First-principles data

According to DFT-HSE06, a samarium atom occupying a palladium lattice site in PdGeO4 (#12) (remark: 4f levels left out) has a charge-state transition level (0/-1) referenced to the VBM of 1.12 eV and a charge-state transition level (0/-1) under the CBM of 1.99 eV. At the DFT-r2SCAN level, BaNi2Rh (#59) shows a bare Drude plasma energy of 2.66 eV, a minimum unscreened ħω_p over polarizations of 0.91 eV, a lowest plasmon energy of 8.58 eV, a Q_LSP (−ε′/ε″) at 633 nm of 0.15 and a solar-weighted absorptance of an optically thick sample of 43 %. At the r2SCAN+rVV10 level, Sr6TeSe5 (#12) (calculated at 300 K) shows a phononic part of the thermal conductivity for heat flow along the crystallographic a axis of 7.6 W/(m·K), a b-axis lattice thermal conductivity of 6.8 W/(m·K) and a κL along c of 7.7 W/(m·K). At the DFT-r2SCAN level, a (1 0 1) slab of MgAl3GeN5 (#20) shows a valence band maximum below the vacuum level of 5.42 eV. According to DFT-r2SCAN, Cs2BiWO4(PO4) (#73) has a calculated direct band gap with SOC of 3.92 eV. According to DFT-r2SCAN, Ti6C2N (P42/mnm) has a bare Drude plasma energy of 3.75 eV, a minimum unscreened ħω_p over polarizations of 3.53 eV, a lowest plasmon energy of 15.12 eV, a solar-weighted absorptance of an optically thick sample of 51 %, a daylight transmittance of a 10 nm film of 29 % and a width of the hyperbolic frequency range of 0.00 eV. At the DFT-r2SCAN level, Sr4CaYCu4Ga2O14 (#5) shows a bulk modulus B0 of 126 GPa. According to PBE0, baddeleyite (ZrO2) has a magnetization M of 0.00 μB per atom. At the DFT-r2SCAN level, GaF2 (#15) shows an αe of 4.63, a polaron binding energy for electrons of 165 meV, an e⁻ polaron eff. mass of 1.9 m_e, a Fröhlich coupling constant α for holes of 8.47 and an effective longitudinal optical phonon frequency of 33 meV. At the r2SCAN+rVV10 with HSE06 band edges level, P212121 GeF2(101) on R-3 MgTiO3(0001) shows a VBO (film relative to the substrate) of 0.990 eV and a CBO (film relative to the substrate) of 0.865 eV. According to r2SCAN+rVV10, MnTe(0001) on top of SiGe(110) has a work per unit area to separate the interface into two free surfaces of 1.26 J/m^2, a shortest interatomic distance across the interface of 2.53 angstrom and an interfacial dipole shift of 0.336 eV. At the DFT-r2SCAN level, Ti2TaNi9 (#123) shows a DOS(EF) (with SOC) of 0.79 per eV per atom and a cohesive energy per atom with spin-orbit coupling (SOC) of 5.18 eV per atom. According to rev-vdW-DF2, a sheet of GaSe (two monolayers stacked with a 180° twist, selenium above deeper-lying selenium) has an interlayer binding energy Eb of the two sheets of 0.232 J/m^2. According to r2SCAN+rVV10 with HSE06 band edges, a film of RbCl(100) on ZrS2(0001) has a VBO (film relative to the substrate) of -0.262 eV and a CBO (film relative to the substrate) of 4.36 eV. According to DFT-r2SCAN, La3Rh (#63) has a single-crystal elastic constant C11 of 69.2 GPa, a single-crystal elastic constant C12 of 18.2 GPa, a single-crystal elastic constant C13 of 23.1 GPa, a single-crystal elastic constant C22 of 42.9 GPa, a single-crystal elastic constant C23 of 11.3 GPa and a single-crystal elastic constant C33 of 45.4 GPa. According to DFT-r2SCAN, the (110) surface of VCo3 (Pm-3m) (ending in 2 Co over VCo) has an E_vac − EF of 4.73 eV. At the optB86b-vdW level, CrB-type NbB (under +3% shear between [001] and [010]) shows an electronic density of states near the Fermi level (within about 0.2 eV) of 0.240 states/eV per atom, a Fermi-surface average of vF of 5.894 10⁵ m/s, a strain energy Es of 6.165 meV atom⁻¹ and a shearing stress (τ) of 5.754 GPa. At the DFT-r2SCAN level, CaAg4Al (#65) shows an unsigned quadrupole coupling constant (QCC) of Al of 3.79 MHz and an Al NQR frequency ν_NQR (highest line) of 1.13 MHz. At the DFT-r2SCAN level, Ag4Au3Sn2 (C2/m) shows a ρλ figure of merit along the worst transport axis of 14.5 ×10⁻¹⁶ Ω m². According to DFT-HSE06, Cu2SiTe3 (#9) has a calculated direct gap Eg,dir of 1.003 eV. According to DFT-r2SCAN, ZrRhPtGa (#119) (remark: metallic, and in good metals electrons carry most of the heat) has a bulk-to-shear modulus ratio of 3.39, a longitudinal wave speed cL of 4.79 km s⁻¹, a vt of 2.20 km s⁻¹, a mean sound speed of 2.48 km s⁻¹, a ΘD of 294 K and a κL,min of 0.81 W/(m·K). According to DFT-r2SCAN, NbCuIn (#107) has a volume-specific absorption cross-section σ_abs/V of a small sphere in H₂O (400–700 nm) of 10 μm²/μm³ and a volume-specific absorption cross-section σ_abs/V of a small sphere in H₂O (700–1350 nm) of 5.8 μm²/μm³. At the r2SCAN+rVV10 level, C23H27BrO4 (#1) shows a principal component of the electric field gradient at the bromine site of 73.4 ×10²¹ V/m², an asymmetry parameter of the electric field gradient at Br of 0.12, an unsigned quadrupole coupling constant (QCC) of Br of 548 MHz and a Br NQR frequency ν_NQR (highest line) of 275 MHz. According to DFT-r2SCAN, La2CoZnIn (#123) has a bare plasma frequency ωpl of 3.89 eV, a square root of the mean-square Fermi velocity of 4.90 ×10⁵ m/s, a resistivity–mean free path product (ρλ) of 17.5 ×10⁻¹⁶ Ω m², a ħω_p,min of 3.68 eV, a maximum plasma frequency of 3.99 eV and a ρ × λ (best axis) of 16.8 ×10⁻¹⁶ Ω m². According to r2SCAN+rVV10, ScGaTe2 (#166) has an unsigned quadrupole coupling constant (QCC) of Ga of 1.57 MHz, a Ga NQR frequency ν_NQR (highest line) of 0.785 MHz, a principal component of the electric field gradient at the tellurium site of 4.65 ×10²¹ V/m² and an asymmetry parameter of the electric field gradient at Te of 0.00. According to r2SCAN with HSE06 band edges, a carbon atom occupying a phosphorus lattice site in β-CdP2 (Wyckoff site 8b, x = 0.02, y = 0.02, z = 0.63, growth conditions minimizing the defect formation energy) has a defect formation energy at mid-gap of 2.14 eV. According to DFT-r2SCAN, Na4Al3Ge3O12Br sodalite (calculated at 300 K) has a median MFP of heat-carrying phonons of 100 nm, a median group velocity of heat-carrying phonons of 2.5 km s⁻¹ and a median τph (heat carriers) of 33 ps. According to r2SCAN+U+rVV10, spinel MnFe2O4 (#227) has a bulk modulus B0 of 176 GPa. Experimentally, MnFe2O4 (Fd-3m) has a bulk modulus of 185 GPa (spinel). At the DFT-r2SCAN level, Ca3Cu3Al8 (#12) shows a ρλ figure of merit along the worst transport axis of 25.9 ×10⁻¹⁶ Ω m². According to DFT-r2SCAN, Ca2Pt2P (#15) has a bare plasma frequency ωpl of 2.61 eV, a square root of the mean-square Fermi velocity of 3.46 ×10⁵ m/s, a resistivity–mean free path product (ρλ) of 28.2 ×10⁻¹⁶ Ω m², a ħω_p,min of 1.43 eV, a maximum plasma frequency of 3.84 eV and a ρ × λ (best axis) of 14.3 ×10⁻¹⁶ Ω m². According to r2SCAN and r2SCAN+rVV10, RbCdBr3 (#62) has a maximum polar-mode LO frequency ωLO of 185 cm⁻¹. According to MS0, ordered CuIn0.5Ga0.5S2 (#82) has a volume of 20.0 Å^3/atom.